First-principles data

r²SCAN run on antifluorite K2O, N_O center finished: room-temperature width of the acceptor's emission band = 0.45 eV, defect's Huang-Rhys factor = 18.2